We ran DFT-PBE on Rb2KCrF6 (Fm-3m) and found that its cell volume is 720.4 Å³, its number of atoms in the cell is 40 and its volume per atom is 18.01 Å³. We ran DFT-HSE06 on VPt6Pd (P4/mmm) and found that its unit-cell volume is 117.8 Å³, its number of atoms in the cell is 8 and its volume per atom is 14.73 Å³. We ran r2SCAN+rVV10 on CuGaSnSe4 (I-4) and found that its unit cell volume (14 atoms) is 343.6 Å³. We ran r2SCAN+rVV10 on LuHBr2 (P63/mmc) and found that its unit cell volume (8 atoms) is 167.0 Å³. We ran DFT-PBEsol on HfGeSi2O8 (I-4m2) and found that its cell volume (Z = 2) is 242.4 Å³ and its volume per atom is 10.10 Å³. We ran r2SCAN+rVV10+SOC on Al3GaP3Sb (Amm2) and found that its unit-cell volume (16 atoms) is 357.0 Å³ and its volume per atom is 22.31 Å³. We ran PET-OMat-S (machine-learned potential) on ordered In0.5Ga0.5As0.5Sb0.5 (Pmm2) and found that its cell volume V is 119.4 Å³, its number of atoms in the cell is 4 and its volume per atom is 29.86 Å³. When ordered Cd0.2Hg0.4Zn0.4S (R3m) is calculated with DFT-PBEsol, the volume of the unit cell (hexagonal axes) is 1365 Å³ and the number of atoms in the cell is 60. We ran r2SCAN+U on Sr3MgCoO6 (C2/c) and found that its unit cell volume (44 atoms) is 564.5 Å³. When MgCd2S2Se (P3m1) is calculated with DFT-PBE, the unit cell volume (Z = 1) is 158.0 Å³. When Zr3Cu2AuAl3 (P-62m) is calculated with DFT-PBEsol, the unit cell volume is 152.2 Å³ and the number of atoms in the cell is 9. We ran DFT-PBEsol on LaYAuZn (F-43m) and found that its cell volume V (Z = 4) is 384.1 Å³. We ran PET-MAD-S 1.6 (machine-learned potential) on CaZnF4 (Cmmm) and found that its unit cell volume (12 atoms) is 162.9 Å³. We ran DFT-r2SCAN on imiterite (Ag2HgS2) (P21/c) and found that its conventional cell volume (Z = 2) is 207.5 Å³. We ran HISS on Nb2As (I4/mmm) and found that its unit cell volume (12 atoms) is 202.0 Å³. When LiPd2Sb (Fm-3m) is calculated with PET-OMat-S (machine-learned potential), the unit cell volume (Z = 4) is 258.8 Å³. When BaSrCdAs2 (Cmc21) is calculated with PET-OMAD-S+D3(BJ) (machine-learned potential), the volume of the unit cell (Z = 4) is 559.2 Å³. We ran DFT-r2SCAN on Ca4Pd4GeSb (C2/m) and found that its unit-cell volume is 437.6 Å³ and its number of formula units Z is 2. When Mg3CoMn6O16 (P3m1) is calculated with DFT-r2SCAN (remark: not the ground state), the cell volume V (26 atoms) is 263.3 Å³. We ran DFT-r2SCAN on Ta3NbO10 (Cm) and found that its volume of the unit cell is 386.3 Å³ and its number of formula units Z is 2. We ran DFT-r2SCAN on BaSrCa2Bi2O (I4mm) and found that its cell volume is 424.7 Å³ and its number of atoms in the cell is 14. We ran DFT-r2SCAN on BaBe6Si2P2 (C2/m) and found that its unit cell volume is 328.7 Å³ and its number of formula units Z is 2. When Sc3RhNi2 (P4/mmm) is calculated with DFT-PBEsol, the cell volume V is 93.33 Å³ and the number of formula units Z is 1. We ran SevenNet-0 (machine-learned potential) on SrPb3 (Pm-3m) and found that its unit-cell volume (Z = 1) is 128.1 Å³. We ran DFT-PBEsol on ordered Hf0.25Ti0.75Si0.75Ge0.25 (Pm) and found that its unit cell volume (8 atoms) is 122.8 Å³. When HgGeNAs (P3m1) is calculated with PET-OMAD-S (machine-learned potential), the volume of the conventional unit cell (Z = 1) is 78.44 Å³ and the volume per atom is 19.61 Å³. When CaLaCd (I4mm) is calculated with DFT-r2SCAN, the cell volume is 199.7 Å³ and the number of atoms in the cell is 6. We ran DFT-PBE on Ta2WMo3C6 (Cm) and found that its cell volume is 257.4 Å³ and its number of formula units Z is 2. When CaPtGe2 (Immm) is calculated with DFT-r2SCAN, the volume of the conventional unit cell (Z = 8) is 629.8 Å³. We ran PET-OMat-S (machine-learned potential) on CaMgSc4Se8 (F-43m) and found that its conventional cell volume (56 atoms) is 1490 Å³ and its volume per atom is 26.60 Å³. When Sr2Ag2O3 (Pmmn) is calculated with DFT-r2SCAN, the unit cell volume is 277.5 Å³ and the number of formula units Z is 2. We ran DFT-r2SCAN on Y4As3Se (Pm-3m) and found that its unit-cell volume is 195.4 Å³ and its number of atoms in the cell is 8.